{"compound": "NbS2H", "space_group": "R3m", "method": "r2SCAN+D3(BJ)", "formation energy per atom [eV per atom]": -1.05}
{"compound": "Pt2TeSe", "space_group": "R3m", "method": "r2SCAN+rVV10", "formation energy per atom [eV per atom]": -0.33}
{"compound": "Ba8Ag3Au2", "space_group": "Cmmm", "method": "r²SCAN", "formation energy per atom [eV per atom]": -0.34}
{"compound": "2H-AgGaO2", "space_group": "P63/mmc", "method": "OFR2", "formation energy per atom [eV per atom]": -1.34}
{"compound": "MnSnO3", "space_group": "Pnma", "method": "r2SCAN+U", "formation energy per atom [eV per atom]": -1.96}
{"compound": "delafossite CuInO2", "method": "SevenNet-0 (machine-learned potential)", "formation energy per atom [eV per atom]": -1.18}
{"compound": "Sr3Al2Sb4", "space_group": "C2/c", "method": "r2SCAN+rVV10", "formation energy per atom [eV per atom]": -0.89}
{"compound": "Ru5Ir", "space_group": "P-62m", "method": "r²SCAN", "formation energy per atom [eV per atom]": -0.04}